| compound | space group | method | result |
|---|---|---|---|
| MoAlSi | Fdd2 | r²SCAN | unit cell volume (24 atoms) 340.3 Å³ |
| tetragonal intermetallic TaNiIrGa | I-4m2 | r²SCAN | cell volume V 113.8 Å³; number of atoms in the cell 8 |
| orthorhombic titanium monocarbide | Immm | GGA-PBE | cell volume V (Z = 2) 40.71 Å³ |
| monoclinic La2PdScO6 (lanthanum palladium scandium oxide) | C2/m | r²SCAN | unit cell volume 265.4 Å³; number of atoms in the cell 20 |
| monoclinic NaLiSiO3 | Cc | HSE06 | unit cell volume (24 atoms) 269.5 Å³ |
| Ta6V3Fe3B2 | Imm2 | GGA-PBE | unit cell volume 787.4 Å³; number of atoms in the cell 56; volume per atom 14.06 Å³ |
| monoclinic intermetallic Mg4La2AuAg | Pm | GGA-PBEsol | volume of the conventional unit cell 579.9 Å³; number of atoms in the cell 24; volume per atom 24.16 Å³ |
| niobium germanium carbide MAX phase | P63/mmc | r²SCAN | unit-cell volume (8 atoms) 114.8 Å³ |
| cubic intermetallic Mo3Co | Pm-3n | PET-OMat-S (machine-learned potential) | volume of the unit cell 115.9 Å³; number of atoms in the cell 8; volume per atom 14.49 Å³ |
| CaZrPb2O6 | F-43m | HSE06 | unit-cell volume 575.6 Å³; number of formula units Z 4 |
| ZrF2 | P63/mmc | HSE06+D3 | cell volume 79.92 Å³; number of formula units Z 2 |
| tetragonal Nb2Ti2GeSi | P4mm | MACE-MPA-0 (machine-learned potential) | unit-cell volume 95.38 Å³; number of formula units Z 1 |
| tetragonal intermetallic PdCu2In | P4/mmm | GGA-PBEsol | volume of the conventional unit cell 57.19 Å³; number of atoms in the cell 4 |
| cubic TlSbO3 | Fd-3m | r²SCAN | conventional cell volume 1194 Å³; number of atoms in the cell 80 |
| monoclinic C6FI2N3O6 | C2 | rVV10 | cell volume V 571.4 Å³; number of formula units Z 2 |
| rhombohedral RbBiSeTe | R3m | LDA | volume of the conventional unit cell (hexagonal axes) 396.4 Å³; number of atoms in the cell 12 |
| zinc-blende beryllium sulphide | F-43m | AM05 | unit cell volume (8 atoms) 114.0 Å³; volume per atom 14.25 Å³ |
| hexagonal La2InCuSi2 (lanthanum indium copper silicide) | P-6m2 | HSE06 | volume of the conventional unit cell (Z = 1) 141.5 Å³ |
| orthorhombic intermetallic YFeAl | Imma | r²SCAN | conventional cell volume (Z = 4) 224.0 Å³ |
| layered perovskite SRO214 | I4/mmm | r²SCAN | volume of the conventional unit cell 192.1 Å³; number of formula units Z 2 |
| monoclinic VHfSe3Te | Pm | rev-vdW-DF2 | volume of the unit cell (Z = 1) 141.7 Å³; volume per atom 23.62 Å³ |
| triclinic In4TeSeS2 | P1 | HSE06+D3 | cell volume V 486.8 Å³; number of formula units Z 2 |
| rhombohedral Sc2Ni2SnTe (scandium nickel tin telluride) | R3m | PET-OMat-S (machine-learned potential) | volume of the unit cell (hexagonal axes) 345.9 Å³; number of atoms in the cell 18 |
| trigonal Sr6Y2ZrN6 (strontium yttrium zirconium nitride) | P-31m | r²SCAN | cell volume V (15 atoms) 320.1 Å³ |